First-principles data

1. Im-3m Fe(110) on Fm-3m K2SiF6(110): r²SCAN+rVV10 with HSE06 band edges (remark: this method failed a lab check: a barrier's change between two metals on one substrate) n-type barrier height 3.61 eV, p-type barrier height 6.60 eV
2. Li2MgHfS4 (I-4m2): r2SCAN mean atomic volume 17.6 Å3/atom
3. FeRhO3 (R-3c), random alloy: r²SCAN+U mean abs. μ_spin in Fe spheres 3.88 Bohr magnetons, mean abs. μ_spin in O spheres 0.07 Bohr magnetons
4. ZrTaSe4 (P-3m1), S substituting for Se (next to 3 Ta), 1 in 16: HSE06+D3(BJ) density of electronic states g(E) within roughly 0.4 eV on either side of the Fermi level 0.284 states/eV per atom
5. Fe2AlGe (P4/mmm), Zn replacing Fe (Zn_Fe), 1 in 16: PBEsol+DMFT (remark: doubtful: the result may owe much to the strain of another method's geometry) largest long-lived d-shell local moment in the paramagnetic state 0.384 Bohr magnetons, maximum equal-time d-shell moment 1.693 Bohr magnetons
6. Li2AuIn (F-43m): r2SCAN unscreened Drude plasma frequency ħω_p 7.57 eV, lowest plasmon energy 3.08 eV, extent of the optically clear region above the plasmon energy 0.00 eV, plasmonic figure of merit −ε′/ε″ at 633 nm 4.4, solar absorptivity of the opaque material 17 %, T_lum (film thickness 10 nm) 61 %
7. MgZr2Ir3 (P4/mmm): r2SCAN modulus of elasticity in shear 62.6 GPa, Young modulus 167 GPa, Poisson's ratio (μ) 0.33, mass density 12.8 g/cc, bulk modulus 168 GPa, universal anisotropy 0.29
8. KGaUCl6 (P-31c): r²SCAN+U energy above hull (E_hull) 118 meV/atom, mass density 3.06 g/cc